formula & space group & functional & result \\
\hline
YbCu$_2$Mo$_3$O$_{12}$ & P2$_1$/m & r2SCAN+U & electrons per atom (filled shells, Mo 4d) 3.4; band centre from the Fermi level (filled shells, Mo 4d) -5.98 eV; electrons per atom (filled shells, O 2p) 4.8; band centre from the Fermi level (filled shells, O 2p) -4.48 eV \\
C$_4$H$_3$BrClN$_3$ & P2$_1$/c & r2SCAN+rVV10 & electrons per atom (filled shells, C 2p) 2.4; band centre from the valence band top (filled shells, C 2p) -5.98 eV; electrons per atom (filled shells, H 1s) 0.6; band centre from the valence band top (filled shells, H 1s) -7.31 eV; electrons per atom (filled shells, N 2p) 3.8; band centre from the valence band top (filled shells, N 2p) -4.70 eV \\
Bi$_4$Ru$_2$O$_{11}$ & P-1 & r²SCAN & electrons per atom (filled shells, Bi 6s) 1.7; band centre from the valence band top (filled shells, Bi 6s) -8.81 eV; electrons per atom (filled shells, Bi 6p) 1.3; band centre from the valence band top (filled shells, Bi 6p) -4.34 eV; electrons per atom (filled shells, Ru 4d) 5.6; band centre from the valence band top (filled shells, Ru 4d) -4.27 eV \\
Hf$_2$ON$_2$ & P1 & r²SCAN & electrons per atom (filled shells, Hf 5d) 1.9; band centre from the valence band top (filled shells, Hf 5d) -3.42 eV; electrons per atom (filled shells, O 2p) 5.0; band centre from the valence band top (filled shells, O 2p) -4.22 eV; electrons per atom (filled shells, N 2p) 4.2; band centre from the valence band top (filled shells, N 2p) -2.27 eV \\
Pb2MgIrO6 & P21/c & r²SCAN & electrons per atom (filled shells, Pb 6s) 1.8; band centre from the Fermi level (filled shells, Pb 6s) -6.36 eV; electrons per atom (filled shells, Pb 6p) 0.9; band centre from the Fermi level (filled shells, Pb 6p) -4.01 eV; electrons per atom (filled shells, Ir 5d) 6.1; band centre from the Fermi level (filled shells, Ir 5d) -5.12 eV \\
SrLa$_2$Mn$_2$O$_7$ & I4/mmm & r2SCAN+U & electrons per atom (filled shells, La 5d) 1.2; band centre from the Fermi level (filled shells, La 5d) -4.58 eV; electrons per atom (filled shells, La 4f) 0.2; band centre from the Fermi level (filled shells, La 4f) -3.75 eV; electrons per atom (filled shells, Mn 3d) 4.9; band centre from the Fermi level (filled shells, Mn 3d) -4.60 eV \\
Ca$_2$NiRh$_3$Si$_4$ & P-4m2 & r²SCAN & electrons per atom (filled shells, Ni 3d) 8.9; band centre from the Fermi level (filled shells, Ni 3d) -2.39 eV; electrons per atom (filled shells, Rh 4d) 8.5; band centre from the Fermi level (filled shells, Rh 4d) -3.33 eV; electrons per atom (filled shells, Si 3p) 3.0; band centre from the Fermi level (filled shells, Si 3p) -3.74 eV \\
Y$_2$Au$_2$Ga$_3$ & C2/m & r²SCAN & electrons per atom (filled shells, Y 4d) 2.1; band centre from the Fermi level (filled shells, Y 4d) -2.38 eV; electrons per atom (filled shells, Au 5d) 9.5; band centre from the Fermi level (filled shells, Au 5d) -5.26 eV; electrons per atom (filled shells, Ga 4s) 1.1; band centre from the Fermi level (filled shells, Ga 4s) -6.90 eV \\